Simulation summary

compound & space group & case & functional & result \\
\hline
barium silicide (Ba2Si) & Pnma, no. 62 & at 600 K & r2SCAN & median phonon MFP for thermal transport 5.8 nm; κ-weighted median phonon speed 1.4 km/s; median phonon scattering time for heat-carrying modes 4.1 ps \\
C12H24Al2F12N24Zn3 & R-3, no. 148 & - & r2SCAN+rVV10 shifted to the HSE06 gap & optical absorption edge at 1 μm⁻¹ (direct transitions only) 5.63 eV; calculated absorption threshold measured from the band-gap energy 0.04 eV; optical absorption edge at 10 μm⁻¹ (direct transitions only) 5.73 eV; α_direct at λ = 589 nm 0.00 per μm; theoretical maximum power conversion efficiency of a 0.5 μm thick solar cell from direct absorption 0.0 % \\
calcium fluoride (Ca3F7) & C2/m, no. 12 & - & r2SCAN & F 2p PDOS per atom integrated over occupied states 5.7; DOS-weighted average of E − E_VBM over occupied F 2p states -1.23 eV \\
lithium lanthanum scandium sulfide (LiLa2ScS5) & Cmc21, no. 36 & - & r2SCAN shifted to the HSE06 gap & long-wavelength limit of the optical refractive index n_∞ 2.61; electronic dielectric constant 6.81; index of refraction n for 589 nm light 2.86; long-wavelength birefringence 0.132; birefringence value (Δn) at λ = 589 nm 0.160; optical absorption edge at 1 μm⁻¹ (direct transitions only) 2.11 eV \\